Compound, Symmetry, Case, Theory, Remark, Result
C2H6KN4O4P, Fdd2, -, r2SCAN+rVV10 and r2SCAN, -, elastic stiffness constant C44 9.2 GPa; elastic stiffness constant C55 18.3 GPa; elastic stiffness constant C66 23.7 GPa
GeSb4S7, P21/m, -, r2SCAN+rVV10, -, elastic stiffness constant C44 9.9 GPa; elastic stiffness constant C55 14.2 GPa; elastic stiffness constant C66 28.3 GPa; elastic stiffness constant C15 -0.4 GPa; elastic stiffness constant C25 -0.6 GPa; elastic stiffness constant C35 0.3 GPa
SrCuGe, I41md, -, DFT-r2SCAN, -, absolute value of eQV_zz/h at the copper nucleus 38.0 MHz; highest ν_NQR(Cu) 19.2 MHz; V_zz at the Ge nucleus 4.92 ×10²¹ V/m²; electric field gradient asymmetry η at the germanium nucleus 0.54; absolute value of eQV_zz/h at the germanium nucleus 23.3 MHz; highest ν_NQR(Ge) 3.80 MHz
Sc6MgIn, P4/mmm, -, DFT-r2SCAN, -, saturation magnetization 0.23 T; electron spin polarisation at ε_F 55 %
ScCr4Al8, I4/mmm, -, DFT-r2SCAN, -, logarithmic volume derivative of the magnetic moment 1.11; bulk modulus B 97.2 GPa
Ti2TeS2, P21/m, -, DFT-r2SCAN, -, heat of formation -1.36 eV atom⁻¹
Nb6Si5, Ibam, (010)-oriented surface, DFT-r2SCAN, -, surface energy γ 2.07 J/m^2
CoAlGe, P4/nmm, -, vdW-DF3-opt2, -, DOS within ~0.4 eV of E_F 0.624 states/eV per atom
Ca3Pt4Al7, C2/m, -, DFT-r2SCAN, -, crystallographic density D_x 7.02 g/cc; decomposition energy ΔE_d (compound minus competing phases) 48 meV/atom; cohesive energy per atom 4.80 eV atom⁻¹; D(E_F) 0.36 per eV per atom
glassy Sc–O (40 at.% Sc and 60 at.% O), -, "point defect O(i), average over sites", DFT-r2SCAN, the same calculation in HSE06 failed its lab check; a learned potential made the glass, ε(+1/0) − E_v 0.16 eV; ε(0/−1) − E_v 1.35 eV; ε(−1/−2) − E_v 0.72 eV; ε(0/−2) − E_v 1.03 eV
Ni2TiGe, P63/mmc, -, DFT-r2SCAN, -, mean Bader charge on nickel atoms -0.65 e; mean Bader charge on titanium atoms 1.49 e; mean Bader charge on germanium atoms -0.19 e
Ti2ON2, P1, -, DFT-r2SCAN, -, average Bader volume of Ti 7.4 Å³; average Bader volume of O 11.9 Å³; average Bader volume of N 12.8 Å³